Computed values

r2SCAN gives BaCa2Ag (Immm, No. 71) an energy above hull of 62 meV/atom, a cohesive energy of 2.38 eV/atom, a states at Fermi level of 0.92 per eV per atom, an unenhanced Sommerfeld coefficient of 8.72 mJ/(mol K²) and a density of 3.50 g/cm³.

r2SCAN predicts that YRuRh (Imma) has an energy above hull of 43 meV/atom, a cohesive energy of 5.83 eV/atom, a states at Fermi level of 0.74 per eV per atom, an unenhanced Sommerfeld coefficient of 5.25 mJ/(mol K²) and a density of 9.18 g/cm³.

r2SCAN predicts that Yb4MgPd (F-43m) has an energy above hull of 0.0 meV/atom, a cohesive energy of 2.70 eV/atom, a states at Fermi level of 1.07 per eV per atom, an unenhanced Sommerfeld coefficient of 15.12 mJ/(mol K²), a density of 7.97 g/cm³ and a formation energy with spin-orbit coupling of -0.390 eV/atom.

r2SCAN predicts that CaAl2Si2 (I4/mmm, No. 139) has an energy above hull of 116 meV/atom, a cohesive energy of 3.96 eV/atom, a states at Fermi level of 0.28 per eV per atom, an unenhanced Sommerfeld coefficient of 3.30 mJ/(mol K²) and a density of 2.63 g/cm³. In experiments on CaAl2Si2 (CaAl2Si2 type, P-3m1), the Sommerfeld coefficient is 0.52 mJ/(mol K²) (relaxation calorimetry).

r2SCAN predicts that ordered Ta0.5Nb1.5InC (P3m1, No. 156) has an energy above hull of 14 meV/atom, a cohesive energy of 6.42 eV/atom, a states at Fermi level of 0.41 per eV per atom, an unenhanced Sommerfeld coefficient of 3.88 mJ/(mol K²), a density of 9.40 g/cm³ and a formation energy with spin-orbit coupling of -0.514 eV/atom.

r2SCAN gives ordered Hf0.5Ti0.5V2 (F-43m, No. 216) an energy above hull of 82 meV/atom, a cohesive energy of 4.88 eV/atom, an unenhanced Sommerfeld coefficient of 9.30 mJ/(mol K²), a density of 7.42 g/cm³ and a formation energy with spin-orbit coupling of 0.071 eV/atom.

r2SCAN predicts that Pt3Sb2 (Ibam, No. 72) has an energy above hull of 8 meV/atom, a cohesive energy of 4.81 eV/atom, a states at Fermi level of 0.25 per eV per atom, an unenhanced Sommerfeld coefficient of 2.95 mJ/(mol K²), a density of 14.25 g/cm³ and a formation energy with spin-orbit coupling of -0.330 eV/atom.

r2SCAN gives La4RuSn2 (C2/m, No. 12) an energy above hull of 51 meV/atom, a cohesive energy of 4.76 eV/atom, a states at Fermi level of 0.66 per eV per atom, an unenhanced Sommerfeld coefficient of 10.78 mJ/(mol K²), a density of 6.86 g/cm³ and a formation energy with spin-orbit coupling of -0.684 eV/atom.